First-principles data

Within r2SCAN, LiCaCuS2 (lithium calcium copper sulfide) [P3m1] is found to have a unit-cell volume (5 atoms) of 87.60 Å³.

Within PBEsol, Cs3As (cesium arsenide) [Fm-3m] is found to have a unit-cell volume of 655.9 Å³ and a number of atoms in the cell of 16.

La6CoRu2 [P21/c] was studied in r2SCAN, where its unit-cell volume (18 atoms) equals 528.8 Å³.

Fe2CuGa3 intermetallic [P4/mmm] was studied in PBEsol, where its unit-cell volume (6 atoms) equals 73.56 Å³.

Within r2SCAN, SrLuRuH5 (strontium lutetium ruthenium hydride) [Imm2] is found to have a unit-cell volume of 187.8 Å³, a number of atoms in the cell of 16 and a volume per atom of 11.74 Å³.

Within r2SCAN+rVV10, SbCl5 [P63/mmc] is found to have a unit-cell volume (Z = 2) of 367.7 Å³ and a volume per atom of 30.64 Å³.

Within MACE-MPA-0 (machine-learned potential), LiNbSe3 [R-3c] is found to have a unit-cell volume (hexagonal axes, 30 atoms) of 699.5 Å³.

HgCdSSe [Cm] was studied in r2SCAN, where its unit-cell volume equals 440.6 Å³, its number of formula units Z equals 4 and its volume per atom equals 27.54 Å³.

rocksalt ZrN [Fm-3m] was studied in r2SCAN, where its unit-cell volume equals 96.45 Å³ and its number of atoms in the cell equals 8.

Within PBEsol, Sc2BiSbO8 [Cmmm] is found to have a unit-cell volume (24 atoms) of 297.4 Å³.

A15 Mo3Al was studied in AM05, where its unit-cell volume (Z = 2) equals 118.7 Å³.

Within r2SCAN+rVV10, Bi2BrF7 [Cm] is found to have a unit-cell volume (20 atoms) of 305.6 Å³.

Within PET-OMAD-S (machine-learned potential), Ga3AlN2P2 [Amm2] is found to have a unit-cell volume of 243.2 Å³ and a number of formula units Z of 2.

Within r2SCAN, Mo2Rh9Pd intermetallic [P4/mmm] is found to have a unit-cell volume of 168.6 Å³ and a number of atoms in the cell of 12.

V3Mo2 intermetallic [R-3m] was studied in HSE06, where its unit-cell volume (hexagonal axes) equals 208.7 Å³ and its number of formula units Z equals 3.

Within HSE06, SrMgAl intermetallic [P4/nmm] is found to have a unit-cell volume (Z = 2) of 178.2 Å³.

Within PBE, CsLi3S2 (cesium lithium sulfide) [P-3m1] is found to have a unit-cell volume of 201.8 Å³ and a number of formula units Z of 1.

Within r2SCAN+SOC, Zr3Cu2 intermetallic [I4/mmm] is found to have a unit-cell volume of 184.6 Å³, a number of formula units Z of 2 and a volume per atom of 18.46 Å³.

Within r2SCAN+D4, half-Heusler ScPtBi is found to have a unit-cell volume (12 atoms) of 270.5 Å³.

Ag3Cu2NiSn2 [Pmm2] was studied in MACE-MPA-0 (machine-learned potential), where its unit-cell volume equals 134.1 Å³ and its number of atoms in the cell equals 8.

Within rev-vdW-DF2, beta-SnSe is found to have a unit-cell volume of 214.2 Å³ and a number of atoms in the cell of 8.

NaCl-type CeN was studied in r2SCAN0, where its unit-cell volume equals 140.6 Å³, its number of atoms in the cell equals 8 and its volume per atom equals 17.57 Å³.

In3GaTe4 (indium gallium telluride) [Cmmm] was studied in r2SCAN, where its unit-cell volume equals 466.3 Å³ and its number of formula units Z equals 2.

AuS2Cl [C2221] was studied in HSE06+D3, where its unit-cell volume (16 atoms) equals 403.2 Å³ and its volume per atom equals 25.20 Å³.

Within PET-OMat-S (machine-learned potential), Y3N2 [R-3m] is found to have a unit-cell volume (hexagonal axes, 15 atoms) of 278.3 Å³.

RbBe4As2P [C2/m] was studied in r2SCAN, where its unit-cell volume equals 277.2 Å³, its number of atoms in the cell equals 16 and its volume per atom equals 17.32 Å³.

LaAlSe2 (lanthanum aluminum selenide) [Pm] was studied in PBEsol, where its unit-cell volume (4 atoms) equals 95.30 Å³ and its volume per atom equals 23.82 Å³.

Within SevenNet-l3i5 (machine-learned potential), GdCoPb5 intermetallic [P4/mmm] is found to have a unit-cell volume of 188.2 Å³, a number of atoms in the cell of 7 and a volume per atom of 26.88 Å³.

Within r2SCAN, WAlN2 (tungsten aluminum nitride) [P3m1] is found to have a unit-cell volume (4 atoms) of 44.25 Å³.

Within BEEF-vdW, Pt3AuGa4 intermetallic [P4/mmm] is found to have a unit-cell volume (Z = 1) of 129.8 Å³.

Within MACE-MPA-0 (machine-learned potential), Au2AgCuIn2 [C2] is found to have a unit-cell volume (12 atoms) of 230.6 Å³.

Al5GaAs6 (aluminum gallium arsenide) [P31m] was studied in PET-MAD-S 1.6 (machine-learned potential), where its unit-cell volume (Z = 1) equals 275.2 Å³.